First-principles data

r²SCAN run on AsGa7P6 (R3m), neutral Cu interstitial, periodic cell with 42 atoms finished: maximum host-atom displacement Δr_max = 0.073 angstrom
r²SCAN run on Ce3La2N6Y (C2/m) finished: total magnetic moment per atom = 0.00 μ_B/atom